Computed values

compound  space group  case  functional  remark  substitution energy [eV]
orthorhombic MgCdZnSe3  Imm2, No. 44  Fe atom occupying a Zn lattice site, 1 in every 5 substituted  DFT-HSE06  doubtful: it includes the strain energy of another functional's geometry  0.3
Mo2GaC MAX phase  P63/mmc  Cl substituting for C, 1 in 8  DFT-PBEsol  -  3.1
orthorhombic Sr2Zn3InAl4  C222, No. 21  Ni atom occupying a Zn lattice site (4-fold site), 1 in every 9 substituted  DFT-HSE06  -  0.0
PtNiAl2  I-4m2  Ag substituting for Pt, 1 in 9  MACE-MPA-0 (machine-learned potential)  -  2.0
trigonal Hf2SnS4Se2  P3m1, No. 156  As atom occupying a S lattice site (site 4 of 4), 1 in every 16 substituted  r2SCAN+D3(BJ)  -  2.9
β-As2Te3  -  Ir atom occupying a Te lattice site (6-fold site), 1 in every 21 substituted  rev-vdW-DF2  doubtful  1.0
monoclinic SrCa2Zn2  C2/m, No. 12  Na atom occupying a Sr lattice site, 1 in every 5 substituted  r2SCAN+SOC  doubtful: it includes the strain energy of another functional's geometry  0.3
Nb5Se4  I4/m  Cl substituting for Se, 1 in 12  DFT-r2SCAN  -  1.1